tetragonal lanthanum rhodium zinc germanide (La₂Rh₄ZnGe₃) (P4̄m2, no. 115) was studied in r2SCAN meta-GGA, where its mean Bader basin volume (La) equals 20.8 Å³, its mean Bader basin volume (Rh) equals 20.1 Å³, its mean Bader basin volume (Zn) equals 13.6 Å³ and its mean Bader basin volume (Ge) equals 16.5 Å³. Hf10VSnSb4 (I422) was studied in r2SCAN meta-GGA, where its mean Bader basin volume (Hf) equals 17.8 Å³, its mean Bader basin volume (V) equals 17.7 Å³, its mean Bader basin volume (Sn) equals 27.3 Å³ and its mean Bader basin volume (Sb) equals 29.2 Å³.